Calculated properties

MACE-MPA-0 (machine-learned potential) run on scandium orthoniobate (ScNbO₄) in P-4m2 finished: cell volume = 65.29 Å³, number of formula units Z = 1
MACE-MPA-0 (machine-learned potential) run on Cr2SeTe in Amm2 finished: volume of the conventional unit cell = 170.8 Å³, number of atoms in the cell = 8
HISS run on BeCu₂GeSe₄ in I-42m finished: cell volume V (Z = 2) = 323.5 Å³
EAM (force field) run on Ti2Ag in P2/m finished: unit-cell volume = 107.5 Å³, number of formula units Z = 2, volume per atom = 17.91 Å³
r²SCAN run on Y₃Fe₇Ni₂ in R-3m finished: cell volume (hexagonal axes) = 556.6 Å³, number of atoms in the cell = 36
PBE run on Ho₃Mn₄Ga₄ in I-43m finished: unit cell volume = 421.3 Å³, number of formula units Z = 2, volume per atom = 19.15 Å³
r²SCAN+D3(BJ) run on Nb₂WTiO₈ in Cmmm finished: volume of the unit cell (Z = 2) = 270.0 Å³, volume per atom = 11.25 Å³
r²SCAN run on Pr2Co2Al in Immm finished: unit cell volume (Z = 2) = 209.9 Å³
r²SCAN run on B1 tantalum(IV) carbide finished: volume of the unit cell (Z = 4) = 88.88 Å³
r²SCAN+rVV10 run on CsTlPo₂ in I4/mcm finished: volume of the unit cell (16 atoms) = 664.8 Å³
PBE run on Ti₂GeSi₃ in Aem2 finished: volume of the conventional unit cell = 358.9 Å³, number of formula units Z = 4
HSE06 run on La₂Ni₂O₅ in P4₂/m finished: cell volume = 235.1 Å³, number of atoms in the cell = 18
HISS run on In₂AlGaTe₄ in I-42m finished: unit-cell volume = 490.7 Å³, number of atoms in the cell = 16
SCAN run on SiC in P42/mnm finished: unit cell volume = 85.66 Å³, number of atoms in the cell = 8
HSE06+D3(BJ) run on Hf3S2Se2Te2 in P3m1 finished: volume of the conventional unit cell (Z = 1) = 219.2 Å³
r²SCAN run on LaAgSi₂ in Cmcm finished: unit cell volume (Z = 4) = 327.6 Å³, volume per atom = 20.47 Å³
PBEsol run on SrLaAg₂Ga₂ in P-3m1 finished: cell volume = 144.0 Å³, number of atoms in the cell = 6
GFN1-xTB (tight binding) run on PbSi₃C₂Ge₂ in Fmm2 finished: cell volume (32 atoms) = 570.6 Å³
PBE run on diyttrium tritelluride (Y₂Te₃) in R-3m finished: conventional cell volume (hexagonal axes) = 552.8 Å³, number of atoms in the cell = 15, volume per atom = 36.85 Å³
PBE+D3(BJ) run on sodium bismuth disulfide (NaBiS₂) in R-3m finished: unit cell volume (hexagonal axes) = 278.2 Å³, number of formula units Z = 3
PET-OMAD-S (machine-learned potential) run on Sn₃Si₇C₂ in P3m1 finished: unit cell volume = 250.0 Å³, number of formula units Z = 1
Hartree-Fock run on LiBiSi₂O₆ in R3 finished: unit-cell volume (hexagonal axes, 30 atoms) = 272.5 Å³
PBEsol run on GdCuO₂ in P6₃/mmc finished: volume of the conventional unit cell (Z = 2) = 125.9 Å³
PET-OMat-S (machine-learned potential) run on La2PdNiCu in P21/m finished: cell volume V = 218.5 Å³, number of atoms in the cell = 10
r²SCAN run on Li₂ThTc₂O₇ in I4/mmm finished: unit cell volume (24 atoms) = 280.8 Å³
r²SCAN run on Ta₃Mo₂Pt in P4/mmm finished: cell volume (6 atoms) = 100.1 Å³
PBEsol run on YAlN₂ in R-3m finished: volume of the unit cell (hexagonal axes, Z = 3) = 135.3 Å³
r²SCAN run on LiCaH₃ in Pm-3m finished: unit cell volume (Z = 1) = 47.00 Å³
SevenNet-l3i5 (machine-learned potential) run on LaPdAuZn in R3m finished: unit cell volume (hexagonal axes) = 261.5 Å³, number of formula units Z = 3, volume per atom = 21.79 Å³
r²SCAN+D4 run on lutetium oxide chloride (LuOCl) in P4/nmm finished: unit cell volume (6 atoms) = 95.58 Å³
CHGNet 0.3.0+D3(BJ) (machine-learned potential) run on 3R-MoSe2 in R3m finished: unit cell volume (hexagonal axes) = 178.3 Å³, number of atoms in the cell = 9, volume per atom = 19.81 Å³
r²SCAN run on SiSn in Pmma finished: unit cell volume (4 atoms) = 107.8 Å³